DFT results

monoclinic Ga2SSeTe (space group Cm)
functional: DFT-r2SCAN
unit cell volume: 266.1 Å³
number of atoms in the cell: 10

Fe (space group Fm-3m)
functional: PET-OMat-S (machine-learned potential)
unit cell volume: 41.32 Å³
number of atoms in the cell: 4

monoclinic LiAsP2O7 (space group P21)
functional: DFT-PBEsol
unit cell volume: 294.6 Å³
number of atoms in the cell: 22
volume per atom: 13.39 Å³

rhombohedral AgRuOS (space group R3m)
functional: MACE-MPA-0 (machine-learned potential)
unit cell volume (hexagonal axes): 168.6 Å³
number of atoms in the cell: 12

tetragonal Ca27(SO)(O2)26 (space group I4mm)
functional: DFT-r2SCAN
unit cell volume (162 atoms): 2015 Å³

rhombohedral MgCd2ZnTe4 (space group R3m)
functional: DFT-r2SCAN
unit cell volume (hexagonal axes): 795.9 Å³
number of atoms in the cell: 24

monoclinic InSbS (space group P21/m)
functional: DFT-r2SCAN
unit cell volume: 171.8 Å³
number of atoms in the cell: 6
volume per atom: 28.63 Å³

GeSc2S4 (space group R3m)
functional: optB88-vdW
unit cell volume (hexagonal axes, 21 atoms): 459.3 Å³

trigonal Li2ZrN2 (lithium zirconium nitride) (space group P-3m1)
functional: DFT-PBE
unit cell volume (Z = 1): 51.15 Å³

tetragonal Cs2CuBiI6 (space group P4/mmm)
functional: PET-MAD-S 1.6 (machine-learned potential)
unit cell volume: 428.8 Å³
number of atoms in the cell: 10

cubic TiV2Ru (space group F-43m)
functional: r²SCAN+SOC
unit cell volume (Z = 4): 221.0 Å³

tetragonal La2CuVO6 (space group P4/mmm)
functional: PET-OMat-S (machine-learned potential)
unit cell volume: 120.7 Å³
number of formula units Z: 1
volume per atom: 12.07 Å³

orthorhombic CdSO4 (cadmium sulfate) (space group Cmcm)
functional: DFT (LDA)
unit cell volume (Z = 4): 280.8 Å³
volume per atom: 11.70 Å³

InTeCl (space group Pmmn)
functional: DFT-PBE
unit cell volume (Z = 2): 203.1 Å³

rhombohedral MnGeTe3 (space group R-3)
functional: rVV10
unit cell volume (hexagonal axes, Z = 6): 854.3 Å³

orthorhombic NbNiGe (space group Pnma)
functional: DFT-r2SCAN
unit cell volume (Z = 4): 169.4 Å³
volume per atom: 14.12 Å³

orthorhombic Rh4PdNi (space group Amm2)
functional: DFT-PBEsol
unit cell volume: 159.3 Å³
number of formula units Z: 2

cubic Rb2LiBiCl6 (space group Fm-3m)
functional: MACE-MPA-0 (machine-learned potential)
unit cell volume: 1197 Å³
number of formula units Z: 4
volume per atom: 29.93 Å³

HfAuZn4 (space group P6/mmm)
functional: DFT-PBEsol
unit cell volume (6 atoms): 92.75 Å³
volume per atom: 15.46 Å³

orthorhombic Cs2TiO3 (cesium metatitanate) (space group Cmcm)
functional: DFT-r2SCAN
unit cell volume: 475.2 Å³
number of formula units Z: 4
volume per atom: 19.80 Å³

MgInGa4S8 (space group F-43m)
functional: DFT-PBEsol
unit cell volume (Z = 4): 1110 Å³
volume per atom: 19.82 Å³

monoclinic Ti10BC5Si4 (space group P2/m)
functional: DFT-r2SCAN
unit cell volume (Z = 1): 250.6 Å³
volume per atom: 12.53 Å³

tetragonal Al5P4Sb (space group I-4m2)
functional: GFN1-xTB (tight binding)
unit cell volume: 440.9 Å³
number of atoms in the cell: 20
volume per atom: 22.04 Å³

monoclinic Zr2Sb2O7 (space group C2/c)
functional: DFT-r2SCAN
unit cell volume: 592.2 Å³
number of formula units Z: 4